Computed values

Calculations on BaAgAuTe2 in Cmme with r2SCAN+rVV10 yield a cell volume per atom of 30 Å³/atom.
With DFT (r2SCAN), we obtain for Hf2AlN MAX phase a cell volume per atom of 16 Å³/atom.
Calculations on ScIrGa5 in P4/mmm with DFT (r2SCAN) yield an imaginary part of the dielectric constant due to interband transitions at 3 eV of 14 and an imaginary part of the dielectric constant due to interband transitions at 5 eV of 11.
With r2SCAN+rVV10, we obtain for ordered W0.5Mo0.5Se2 in Pmma a net magnetic moment μ of 0.0 Bohr magnetons per atom.
Calculations on monoclinic SrNb2O6 with DFT (r2SCAN) yield an elastic tensor component C11 of 160 GPa, an elastic tensor component C12 of 82.7 GPa, an elastic tensor component C13 of 80.0 GPa, an elastic tensor component C22 of 197 GPa, an elastic tensor component C23 of 97.4 GPa and an elastic tensor component C33 of 210 GPa.
Calculations on K2NaPuF8 in I4/mmm with DFT (r2SCAN) yield a distance between the nearest plutonium and fluorine atoms of 2.18 Å, a distance between the nearest sodium and fluorine atoms of 2.48 Å and a distance between the nearest potassium and fluorine atoms of 2.65 Å.
With DFT (r2SCAN), we obtain for Li3Mn3O8 in P4_332 a net magnetic moment μ of 0.6 Bohr magnetons per atom.
Calculations on Zr6Cr3Ir2Pd in Cmmm with DFT-PBEsol yield a calculated band gap E_g of 0.0 eV.